Q: What does r2SCAN+rVV10 give for U2Tl2LiS6 [C2/m]?
A: The S 3p electron count per atom (filled states) is 4.5 and the mean energy of the filled sulfur 3p states measured from the Fermi level is -2.91 eV.

Q: What does DFT-HSE06 give for Al on Mg's site in SrMg2Sb2 [P-3m1]?
A: The trap level E_t − E_v (+/0) is 1.48 eV and the trap depth E_c − E_t (+/0) is 0.02 eV.

Q: What does DFT-HSE06 give for Ge on La's site next to N on O's site in hexagonal La2O3 [P-3m1] (remark: Ge_La–N_O(+8) may not be converged)?
A: The metastable trap level E_t − E_v (8+/7+) is 1.10 eV and the metastable trap depth E_c − E_t (8+/7+) is 4.21 eV.

Q: What does DFT-PBEsol give for Al2GaFe5 [P42/mmc]?
A: The DOS within ~0.4 eV of E_F is 1.052 states/eV per atom, the spin polarisation near the Fermi level is -27.79 %, the largest local magnetic moment (spin contribution) is 2.170 Bohr magnetons and the E − E(I4/mmm ordering) is 0.802 meV per atom.

Q: What does DFT-HSE06 give for a neutral V_K center in KSO4 [P-1] (24-atom simulation cell)?
A: The calculated largest energy gap near the Fermi level is 4.097 eV, the calculated E_LUMO − E_HOMO is 1.953 eV, the net spin magnetisation per cell is 1 Bohr magnetons and the largest local magnetic moment (spin contribution) is 0.444 Bohr magnetons.

Q: What does r2SCAN+U give for Co2K3F7 [C2]?
A: The K-projected mean phonon frequency is 129 cm^-1, the Co-projected mean phonon frequency is 232 cm^-1 and the F-projected mean phonon frequency is 245 cm^-1.

Task: estimate the r2SCAN+rVV10 result for Pd3AuBi6Sb2 [R-3].
Answer: cell volume per atom 25.4 Å^3/atom

Q: What does DFT-r2SCAN give for IrSiSe [P21/c]?
A: The average self-force constant of Ir is 317 N/m, the average self-force constant of Si is 236 N/m and the average self-force constant of Se is 189 N/m.